Computed values

| compound | space group | system | functional | result |
|---|---|---|---|---|
| monoclinic LuCuTe2 | P21/m, no. 11 | - | r2SCAN+rVV10 | DOS effective mass of electrons mde 1.79 m₀; electron effective mass in the lightest direction 0.27 m₀; heaviest principal electron mass 4.80 m₀; CB to CB+1 separation ΔE at the CBM k-point 0.00 eV; valence-band DOS effective mass 0.50 m₀; smallest principal effective mass of holes 0.25 m₀ |
| hexagonal FeCoGa | P63/mmc, no. 194 | - | PBE | largest local moment 2.49 Bohr magnetons; saturation magnetisation μ_0M_s 1.05 T; magnitude of the spin polarization at the Fermi level 35 %; magnetic energy difference ΔE = E_other − EFM (lowest-energy other order) 62 meV per magnetic atom |
| Li4Ba3Bi4 | Immm | - | PBEsol with the coupling to phonons | electronic specific heat coefficient γ 6.01 mJ/(mol K²) |
| antifluorite K2Se | - | - | GLLB-SC | electron band mass 0.41 m₀ |
| tetragonal CsAgF3 | I4/mcm, no. 140 | K_Cs, 1 in every 6 substituted | BLYP | density of electronic states g(E) within roughly 0.4 eV on either side of the Fermi level 0.255 states/eV per atom |
| CuAlSeS | I212121 | - | HSE06 | calculated Eg 2.63 eV |
| orthorhombic GaCl | Cmcm, no. 63 | - | rev-vdW-DF2 | calculated density 3.52 g/cm3 |
| rhombohedral ScMo2Zn5C2 | R-3m, no. 166 | - | r2SCAN+rVV10 | magnetic moment 0.00 μB per atom |